First-principles data

Cs2K(CO3)2 (C2/m); HSE; calculated VBM–CBM gap 0.05 eV
La4Ga3Si (Pmm2); r²SCAN; shear elastic modulus 31.6 GPa; E-modulus 79.0 GPa; Poisson's ratio 0.25; crystal density 5.97 g/cc; hydrostatic bulk modulus 53.1 GPa; universal anisotropy factor AU 0.47
RbCa2TaO5 (Immm); GGA-PBEsol; bulk modulus B 117 GPa
Au2ZnSiS4 (Pmn21), biaxial ε∥ = -1.2%, (001) plane; HSE; calculated lowest direct bandgap 2.599 eV
Y7InSe5 (Cmcm); r²SCAN+rVV10; worst-axis ρ0λ 48.9 ×10⁻¹⁶ Ω m²
Ag8Au3 (C2/m); r²SCAN; bare intraband plasma frequency ħω_p 7.92 eV; lowest principal unscreened plasma frequency 7.71 eV; negative of the ratio of the real to the imaginary part of the permittivity at 633 nm 7.8; solar-weighted absorptance of an optically thick sample 12 %; luminous transmittance of a 10 nm thick film 60 %; spectral width of the indefinite-permittivity range 0.00 eV
alpha-quartz SiO2, Ga_Si–Cu_i complex; HSE (remark: the host may rearrange around Ga_Si–Cu_i(-2)); (0/2-) level relative to the valence band maximum 6.71 eV; (0/2-) level's depth below the conduction band minimum 1.08 eV
pyrite-type PdN2 (Pa-3); HSE06 + SOC; undoped Seebeck coefficient at 600 K in the density-of-states scattering model -73 μV K⁻¹; undoped Seebeck coefficient at 900 K in the density-of-states scattering model -63 μV K⁻¹